MACE-MPA-0 (machine-learned potential) gives Hf2SnO6 (Immm) a unit cell volume of 197.8 Å³ and a number of atoms in the cell of 18.
r²SCAN+D3(BJ)-ATM gives Cd8SeTe7 (P-4m2) a unit cell volume (16 atoms) of 542.5 Å³.
r2SCAN gives ErCu(TeO3)2Cl (P21/c) a unit cell volume (Z = 4) of 715.9 Å³.
HSE06 predicts that Ca2O4V (Pbam) has a unit cell volume (14 atoms) of 165.8 Å³.
r²SCAN+rVV10 gives NdAsSe (Amm2) a unit cell volume of 584.4 Å³ and a number of formula units Z of 8.
MACE-MPA-0 (machine-learned potential) predicts that FNbO4Zr (C2/m) has a unit cell volume of 540.6 Å³ and a number of formula units Z of 4.
AM05 predicts that orthorhombic SiS2 (Ibam) (remark: it relaxed far from the starting structure) has a unit cell volume (12 atoms) of 878.8 Å³.
rigid-ion Morse (force field) predicts that GeO4Sn (Cmmm) has a unit cell volume of 127.6 Å³, a number of formula units Z of 2 and a volume per atom of 10.64 Å³.